Calculated properties

When hexagonal NbSi2 is calculated with r2SCAN, the percent change of axes for 1 percent of volume (a) is 0.37 and the percent change of axes for 1 percent of volume (c) is 0.26. We ran r2SCAN+U on hübnerite (MnWO4) and found that its percent change of axes for 1 percent of volume (a) is 0.34, its percent change of axes for 1 percent of volume (b) is 0.45 and its percent change of axes for 1 percent of volume (c) is 0.21. We ran r2SCAN+U on orthorhombic LaCrO3 [Pnma] and found that its percent change of axes for 1 percent of volume (a) is 0.41, its percent change of axes for 1 percent of volume (b) is 0.35 and its percent change of axes for 1 percent of volume (c) is 0.25. We ran r2SCAN on orthorhombic CaAg [Cmcm] and found that its percent change of axes for 1 percent of volume (a) is 0.56, its percent change of axes for 1 percent of volume (b) is 0.29 and its percent change of axes for 1 percent of volume (c) is 0.15. We ran r2SCAN on wurtzite-derived Mg2PN3 and found that its percent change of axes for 1 percent of volume (a) is 0.26, its percent change of axes for 1 percent of volume (b) is 0.24 and its percent change of axes for 1 percent of volume (c) is 0.49. When orthorhombic YScO3 [Ibca] is calculated with r2SCAN, the percent change of axes for 1 percent of volume (a) is 0.36, the percent change of axes for 1 percent of volume (b) is 0.32 and the percent change of axes for 1 percent of volume (c) is 0.32. When BiSc6O12 [R-3] is calculated with r2SCAN, the percent change of axes for 1 percent of volume (a) is 0.33 and the percent change of axes for 1 percent of volume (c) is 0.34. We ran r2SCAN+U on orthorhombic La2NiO4 [Cmce] and found that its percent change of axes for 1 percent of volume (a) is 0.32, its percent change of axes for 1 percent of volume (b) is 0.21 and its percent change of axes for 1 percent of volume (c) is 0.47.